Calculated properties

r2SCAN gives CuNbO3 [C2/m, No. 12] a shear modulus of 25.0 GPa, a Young's modulus of 64.6 GPa, a negative ratio of transverse to axial strain of 0.29, a theoretical density of 4.93 g/cm³, a bulk modulus B of 37.7 GPa and a universal anisotropy of 4.9.
r²SCAN+rVV10 predicts that PtSe2 [R-3m, No. 166] has a splitting of the top two valence bands of 0.49 eV.
r2SCAN gives Ca2O6PtSc [P21/c, No. 14] a heat of formation of -2.52 eV/atom.
r²SCAN+U and HSE06 predicts that O12TiV7 [P1, No. 1] has a low-frequency dielectric constant of 26.4.
r²SCAN+rVV10 predicts that Sb(0001) on TiO2(001) (anatase structure) (remark: this method failed a lab check: a work of adhesion's change between two substrates) has an interfacial work of separation of 0.34 J/m², an interfacial work of adhesion (bounded above by 2γ of the metal) of 0.34 J/m² and a contact angle θ of 83 deg.
r2SCAN predicts that Mn4B3 [Pnma] has a heat of formation of -0.32 eV/atom.
r2SCAN gives La2YTe3 [P-62m] a magnetic moment of 0.44 μB per atom.
r2SCAN gives the (110) surface of FeCo4Ni4 [I4/mmm] a surface formation energy of 2.47 J/m².